thortveitite-type manganous pyrophosphate (#12) | PET-OMat-S (machine-learned potential) | conventional cell volume 262.2 Å³ | number of formula units Z 2
Ti$_6$AlSn (#187) | DFT-r2SCAN | conventional cell volume 137.9 Å³ | number of formula units Z 1 | volume per atom 17.24 Å³
Ba$_2$SrO$_3$ (#71) | DFT (LDA) | conventional cell volume 228.1 Å³ | number of formula units Z 2 | volume per atom 19.01 Å³
Ba2CdO3 (Immm) | MACE-MPA-0 (machine-learned potential) | conventional cell volume (Z = 2) 228.4 Å³
Ca$_3$WInAs$_5$ (#2) | DFT-r2SCAN | conventional cell volume 530.6 Å³ | number of formula units Z 2 | volume per atom 26.53 Å³
Mg$_2$InPO$_2$ (#139) | SevenNet-l3i5 (machine-learned potential) | conventional cell volume (12 atoms) 178.8 Å³
Nb$_2$RhAl$_3$ (#194) | MS1 | conventional cell volume (12 atoms) 184.6 Å³
BeCdHgS$_3$ (#156) | DFT-PBEsol | conventional cell volume (Z = 1) 127.0 Å³
Rb$_2$LiPuI$_5$ (#36) | r2SCAN+U | conventional cell volume (Z = 4) 1540 Å³ | volume per atom 42.79 Å³
RbIn2Te4 (C2/m) | r2SCAN+rVV10 | conventional cell volume (28 atoms) 1039 Å³
KBiSe2 (P4/mbm) | SevenNet-0 (machine-learned potential) | conventional cell volume (Z = 2) 255.0 Å³
CuAu-ordered GaInSb$_2$ | DFT-PBE | conventional cell volume (4 atoms) 132.8 Å³ | volume per atom 33.21 Å³
VMo$_2$Si$_6$ (#21) | DFT-r2SCAN | conventional cell volume 234.9 Å³ | number of formula units Z 2
PbBi2S4 (R-3m) | DFT-r2SCAN | conventional cell volume (hexagonal axes, 21 atoms) 572.0 Å³
YSeBr (Pmmn) | DFT-r2SCAN | conventional cell volume (Z = 2) 193.6 Å³
GaBi (gallium bismuthide) (#10) | DFT-PBEsol | conventional cell volume 50.08 Å³ | number of formula units Z 1
MgYAuSn (#216) | PET-OMat-S (machine-learned potential) | conventional cell volume 366.7 Å³ | number of atoms in the cell 16
Ac$_6$CoInGa (#71) | DFT-r2SCAN | conventional cell volume 1302 Å³ | number of formula units Z 4 | volume per atom 36.17 Å³
RbPO$_2$F$_2$ (rubidium difluorophosphate) (#62) | DFT-r2SCAN | conventional cell volume (Z = 4) 401.3 Å³
NiCoScF$_7$ (#20) | r2SCAN+U | conventional cell volume 485.6 Å³ | number of formula units Z 4 | volume per atom 12.14 Å³
VTiCN (#160) | DFT-r2SCAN | conventional cell volume (hexagonal axes) 111.0 Å³ | number of atoms in the cell 12 | volume per atom 9.252 Å³
SiS$_2$ (silicon disulfide) (#24) | DFT-r2SCAN | conventional cell volume (Z = 8) 517.7 Å³ | volume per atom 21.57 Å³
TiSi$_4$C$_5$ (#119) | PET-OMAD-S (machine-learned potential) | conventional cell volume 217.3 Å³ | number of formula units Z 2
Ga$_2$AlN$_3$ (#156) | rVV10 | conventional cell volume (Z = 1) 69.47 Å³ | volume per atom 11.58 Å³
CaRuSi$_2$ (#123) | SOGGA11 | conventional cell volume (4 atoms) 68.86 Å³
TiTaCu$_2$ (#225) | r2SCAN+SOC | conventional cell volume (Z = 4) 232.1 Å³
Cu (copper) | DFT-r2SCAN | conventional cell volume (4 atoms) 46.34 Å³
LaAs$_2$ (lanthanum diarsenide) (#14) | DFT (LDA) | conventional cell volume (12 atoms) 286.8 Å³
Li$_3$AuO (#221) | DFT-r2SCAN | conventional cell volume (5 atoms) 60.45 Å³
B20 chromium monogermanide (#198) | DFT-PBEsol | conventional cell volume 103.8 Å³ | number of formula units Z 4
BeZnSn2P2As2 (P1) | PET-OMat-S (machine-learned potential) | conventional cell volume (Z = 1) 183.8 Å³ | volume per atom 22.97 Å³
antiperovskite Ca₃AuN | MACE-MPA-0 (machine-learned potential) | conventional cell volume 112.5 Å³ | number of formula units Z 1